DFT results

compound & space group & system & experiment & theory & remark & result \\
\hline
tetragonal FeMoV$_{4}$ & P4/mmm & - & - & DFT-r2SCAN & - & ε$_{2}$^inter(3 eV) 23; ε$_{2}$^inter(5 eV) 10 \\
c-Zr$_{3}$N$_{4}$ & I$\bar{4}$3d & - & - & DFT-HSE06 & - & heat of formation -1.64 eV per atom \\
pyrochlore Ta$_{2}$Hg$_{2}$O$_{7}$ & - & - & band gap = 1.8 eV & DFT-HSE06 & - & calculated smallest valence-to-conduction band separation at the same k-point 2.68 eV; calculated SOC-corrected band gap 1.99 eV; calculated direct band gap with SOC 2.57 eV \\
tetragonal Rh$_{2}$TaHf$_{3}$ & P4/mmm & - & - & PET-MAD-S 1.6 (machine-learned potential) & - & frequency of the lowest Γ-point optical mode (negative values denote imaginary frequencies) 61.16 1/cm \\
AgZn2AlTe4 & I-42m & - & - & HSE06+D3 & - & calculated smallest valence-to-conduction band separation at the same k-point 2.21 eV; calculated SOC-corrected band gap 1.95 eV; crystallographic density D$_{x}$ 5.68 g/cc; energy relative to the most stable decomposition products 5 meV atom⁻¹ \\
SrAgInF6 & P42nm & - & - & DFT-r2SCAN & signs depend on the cell's orientation & r$_{13}$^ion -0.13 pm/V; r$_{33}$^ion -0.16 pm/V; r$_{51}$^ion -0.57 pm/V \\
monoclinic SrZrAsPO8 & No. 8 & - & - & DFT-r2SCAN & - & mean atomic volume 14.5 Å^3/atom \\
HgMnGa4Se8 & C2 & - & - & r²SCAN+rVV10 & - & conduction-band effective mass along c 0.15 m0; electron effective mass along [100] 0.18 m0; conduction-band effective mass along b 0.22 m0 \\
orthorhombic Al$_{5}$NiWTa & Pmm2 & - & - & DFT-r2SCAN & - & heat of formation -0.27 eV per atom \\
rhombohedral TaLaBa$_{2}$O$_{6}$ & R$\bar{3}$ & $\mathrm{Cd_{La}}$ center, 1 in 4 & - & r²SCAN+D3(BJ)-ATM & doubtful: it includes the strain energy of another functional's geometry & substitutional energy 7.34 eV \\
Mg2B & R3m & (10-11) surface, ending in Mg over Mg and Mg and, on the other side, ending in B over B & - & DFT-r2SCAN & - & average surface energy of the two slab faces 1.07 J m-2; mean surface stress (f$_{xx}$ + f$_{yy}$)/2 (tension positive) 1.0 N/m \\
orthorhombic RhLa$_{2}$Se & Cmcm & - & - & r²SCAN+rVV10 & - & n(Se 4p) per atom summed over filled states 4.5; Se 4p-band center vs. E$_{F}$ (occupied states) -4.27 eV \\
rhombohedral NiPSe$_{3}$ & R$\bar{3}$ & freestanding sheet, 1 layer & - & PBEsol+DMFT & not the ground state & largest long-lived d-shell local moment in the paramagnetic state 1.805 Bohr magnetons; largest instantaneous d-electron local moment 1.870 Bohr magnetons \\
orthorhombic Li$_{5}$AsS$_{4}$Br$_{2}$ & Amm2 & - & - & DFT-r2SCAN & - & average QTAIM charge of Li 0.90 e; average QTAIM charge of As 1.22 e; average QTAIM charge of S -0.98 e; average QTAIM charge of Br -0.90 e \\
rhombohedral CuGdO$_{2}$ & R$\bar{3}$m & (11$\bar{2}$0) face, 3.6 Å film & - & DFT-PBEsol & - & largest atomic spin magnetic moment 6.782 Bohr magnetons \\
In4Sb & P-3m1 & - & - & DFT-HSE06 & - & calculated bandgap 0.00 eV \\
triclinic SnK$_{2}$Se$_{3}$ & P$\bar{1}$ & -1.5% biaxial strain in the (001) plane, other dimensions held & - & DFT-r2SCAN & - & strain energy 1.838 meV atom⁻¹; mean in-plane normal stress in the tension-positive convention -0.599 GPa \\
Ru2PtNiAl4 & P4mm & on the lattice of Ru2CoNiAl4 & - & MACE-MPA-0 (machine-learned potential) & - & c$_{44}$ 124.9 GPa; ν (Hill average) 0.315; isotropic aggregate V$_{P}$ 6.612 km s⁻¹; polycrystalline shear wave velocity 3.439 km s⁻¹; Debye temperature from elastic constants 490.4 K \\
TaSiAs & P4/nmm & - & - & DFT-r2SCAN & - & electron–phonon coupling constant λ 0.28; percentage of the electron-phonon coupling constant λ from the three lowest branches 27 %; superconducting transition temperature 0.00 K; anisotropic superconducting transition temperature 0.00 K; electronic heat capacity coefficient renormalised by electron-phonon coupling 2.1 mJ/(K² mol of formula units); density of states at the Fermi level for both spins 0.23 per eV per atom \\
tetragonal Cu$_{2}$BiLaO$_{2}$S$_{2}$ & P4mm & - & - & DFT-r2SCAN & - & modulus of rigidity 36.3 GPa; Young's modulus (Y) 95.8 GPa; Poisson's ratio ν 0.32; crystallographic density D$_{x}$ 7.18 g/cc; bulk modulus under hydrostatic loading 86.6 GPa; elastic anisotropy index Aᵁ 0.56 \\
triclinic C$_{24}$H$_{24}$N$_{10}$O$_{8}$Zn & P$\bar{1}$ & - & - & r²SCAN+rVV10 & - & hole effective mass at 19 degrees from the crystallographic a direction 9.7 m0; hole mass along an axis tilted 19° from [11$\bar{1}$] 15 m0; hole mass along an axis tilted 6° from [1$\bar{1}$$\bar{1}$] 29 m0 \\
orthorhombic ZnCu$_{3}$Sr$_{3}$ & Cmcm & - & - & DFT-r2SCAN & - & bulk modulus K 38 GPa \\
monoclinic Hf$_{6}$CN$_{5}$ & C2/m & - & - & DFT-r2SCAN & - & total magnetic moment per atom 0.00 μB per atom \\
WMoS4 & Cmm2 & - & - & r²SCAN+rVV10 & - & ionisation energy of the monolayer 6.07 eV; E$_{vac}$ − E$_{CBM}$ (monolayer) 4.23 eV; layer thickness d (between outermost atomic centres) 3.12 Å; center-to-center distance between adjacent layers in the bulk 6.32 Å; closest atomic contact between neighboring layers 3.58 Å \\